amorphous In-Al-Ga-Sn-O (cation ratio In:Al:Ga:Sn = 62:16:15:7); r2SCAN+rVV10 (remark: a learned potential made the glass); mean Born charge (Al) 2.83 e; mean Born charge (Ga) 2.93 e; mean Born charge (In) 3.25 e; mean Born charge (O) -2.07 e; mean Born charge (Sn) 3.99 e
amorphous Ga-In-Sn-Zn-O (cation ratio Ga:In:Sn:Zn = 32:24:24:20); r2SCAN+rVV10 (remark: a learned potential made the glass); mean Born charge (Ga) 2.98 e; mean Born charge (In) 3.29 e; mean Born charge (O) -2.07 e; mean Born charge (Sn) 3.99 e; mean Born charge (Zn) 2.15 e
amorphous Al45Y30Si25 oxide; r2SCAN+rVV10 (remark: a learned potential made the glass); mean Born charge (Al) 2.74 e; mean Born charge (O) -1.92 e; mean Born charge (Si) 3.13 e; mean Born charge (Y) 3.64 e
amorphous Al17.6Y13.4Hf10.9O37.8N20.3; r2SCAN+rVV10 (remark: a learned potential made the glass); mean Born charge (Al) 2.70 e; mean Born charge (Hf) 4.40 e; mean Born charge (N) -2.78 e; mean Born charge (O) -2.35 e; mean Born charge (Y) 3.75 e
amorphous Al70Sr30 oxide; r2SCAN+rVV10 (remark: a learned potential made the glass); mean Born charge (Al) 2.57 e; mean Born charge (O) -1.87 e; mean Born charge (Sr) 2.42 e
amorphous Al39Ba25Zr20Si16 oxide; r2SCAN+rVV10 (remark: a learned potential made the glass); mean Born charge (Al) 2.67 e; mean Born charge (Ba) 2.69 e; mean Born charge (O) -2.00 e; mean Born charge (Si) 3.11 e; mean Born charge (Zr) 4.42 e
amorphous Ba-doped SiO2 (10 cation % Ba); r2SCAN+rVV10 (remark: a learned potential made the glass); mean Born charge (Ba) 2.56 e; mean Born charge (O) -1.65 e; mean Born charge (Si) 3.19 e
amorphous Ta-Si-Ti-O (cation ratio Ta:Si:Ti = 63:24:13); r2SCAN+rVV10 (remark: a learned potential made the glass); mean Born charge (O) -2.30 e; mean Born charge (Si) 3.89 e; mean Born charge (Ta) 5.98 e; mean Born charge (Ti) 4.81 e
amorphous Si38.5Ca3.3O14N44.2; r2SCAN+rVV10 (remark: a learned potential made the glass); mean Born charge (Ca) 2.46 e; mean Born charge (N) -2.36 e; mean Born charge (O) -2.01 e; mean Born charge (Si) 3.23 e
amorphous Nb-Pb-Te-O (cation ratio Nb:Pb:Te = 26:16:58); r2SCAN+rVV10 (remark: a learned potential made the glass); mean Born charge (Nb) 5.90 e; mean Born charge (O) -2.31 e; mean Born charge (Pb) 3.35 e; mean Born charge (Te) 4.29 e
amorphous (Hf0.56Ti0.44)O2; r2SCAN+rVV10 (remark: a learned potential made the glass); mean Born charge (Hf) 5.22 e; mean Born charge (O) -2.55 e; mean Born charge (Ti) 4.87 e
amorphous (Hf0.74Si0.26)O2; r2SCAN+rVV10 (remark: a learned potential made the glass); mean Born charge (Hf) 4.77 e; mean Born charge (O) -2.24 e; mean Born charge (Si) 3.55 e